compound	symmetry	theory	result
Ru<sub>2</sub>Co<sub>3</sub>	C2/m	r²SCAN	unit cell volume 123.3 Å³; number of formula units Z 2
Cs20Li2Ag8BiTa9Te40	F222	r2SCAN+rVV10	unit cell volume (320 atoms) 12890 Å³
TaNi5	P-62m	SevenNet-l3i5 (machine-learned potential)	unit cell volume 70.61 Å³; number of atoms in the cell 6
ScLuAl<sub>2</sub>O<sub>6</sub>	I-42m	GGA-PBE	unit cell volume (20 atoms) 197.4 Å³; volume per atom 9.870 Å³
PdTi<sub>3</sub>S<sub>6</sub>	P-31c	r²SCAN	unit cell volume (Z = 2) 362.0 Å³
TbMnO<sub>3</sub>	Pnma	r2SCAN+U	unit cell volume (20 atoms) 228.8 Å³; volume per atom 11.44 Å³
V<sub>15</sub>Ru	Pm-3m	r²SCAN	unit cell volume 212.5 Å³; number of formula units Z 1
CsFeRhF6	Imma	PBE+U	unit cell volume (36 atoms) 607.0 Å³; volume per atom 16.86 Å³